r2SCAN meta-GGA predicts that ordered TiSe0.5S0.5 [#187] has a magnetic moment of 0.00 μB/atom. r2SCAN meta-GGA predicts that Bi2CSc6 [#225] has a magnetic moment of 0.49 μB/atom. r2SCAN meta-GGA gives BaMg3Au [Pm-3m] a magnetic moment of 0.18 μB/atom. r2SCAN meta-GGA gives Cr2Rh6Pd [C2/m] a magnetic moment of 0.31 μB/atom. DFT (PBEsol) gives AlCo4Pt4 [#139] a magnetic moment of 0.85 μB/atom. PBEsol+SOC predicts that Co2Mg3NiPt6 [#12] has a magnetic moment of 0.41 μB/atom. MS-PBEl predicts that Fe5Mn2Ti [#139] (remark: doubtful) has a magnetic moment of 0.57 μB/atom. r2SCAN meta-GGA predicts that CoPtRh2 [#123] has a magnetic moment of 0.86 μB/atom. r2SCAN meta-GGA gives AsGe3Ru8ScTi2V [#123] a magnetic moment of 0.00 μB/atom. DFT (PBEsol) gives Fe11MnPd2Pt2 [#38] (-0.8% biaxial strain in the (100) plane) a magnetic moment of 2.09 μB/atom. r2SCAN meta-GGA gives Ni4Pa3Si4 [#71] a magnetic moment of 0.00 μB/atom. r2SCAN meta-GGA gives Fe2AsTe [P63/mmc] (remark: doubtful: it relaxed to a cell whose proportions differ from the given one's by over 8%) a magnetic moment of 1.56 μB/atom. r2SCAN+rVV10 predicts that ordered Mg0.2Hg0.8Se [#119] has a magnetic moment of 0.00 μB/atom. r2SCAN meta-GGA gives Ag4F10Pu [#87] a magnetic moment of 0.13 μB/atom. r2SCAN+U predicts that Pb4CrSb3O13 [R3m] has a magnetic moment of 0.00 μB/atom. r2SCAN meta-GGA predicts that CGa2Mo2 [#194] has a magnetic moment of 0.00 μB/atom. HSE06 hybrid DFT gives CoMgMn2 [#216] (remark: not the ground state) a magnetic moment of 2.54 μB/atom. r2SCAN meta-GGA predicts that AlFeHfMn [#216] has a magnetic moment of 1.01 μB/atom. r2SCAN+U gives Be2CsF8Mo [#148] a magnetic moment of 0.25 μB/atom. AM05 predicts that Ba2F2OSe2V2 [#139] (remark: not the ground state) has a magnetic moment of 0.32 μB/atom. AM05 gives O'3-sodium nickelate (remark: in its own antiferromagnetic order) a magnetic moment of 0.00 μB/atom. DFT-LDA predicts that BaNi3Si [#129] (on the lattice of BaAu3Si) has a magnetic moment of 0.00 μB/atom. r2SCAN+rVV10 predicts that F7In2Tl [#12] has a magnetic moment of 0.00 μB/atom. r2SCAN meta-GGA gives Cu4La3Si4 [#71] a magnetic moment of 0.00 μB/atom. r2SCAN meta-GGA gives La6Zn5Ge [Cmmm] a magnetic moment of 0.00 μB/atom. r2SCAN meta-GGA gives Co2In3Y3 [#38] a magnetic moment of 0.00 μB/atom. r2SCAN+U+rVV10 gives Br6CaCs2Mn [#164] a magnetic moment of 0.00 μB/atom. r2SCAN meta-GGA gives AcH2N2Na [#12] a magnetic moment of 0.00 μB/atom. r2SCAN meta-GGA gives Ag3Ni5 [#65] a magnetic moment of 0.35 μB/atom. r2SCAN+U+rVV10 predicts that Cl4LiTi [#10] has a magnetic moment of 0.00 μB/atom. r2SCAN+U predicts that Na2Ti7V2TcO22 [R-3] (remark: the magnetic order is undecided) has a magnetic moment of 0.00 μB/atom. DFT-LDA gives FeZn6 [#225] (+3% biaxial strain in the (111) plane) a magnetic moment of 0.13 μB/atom.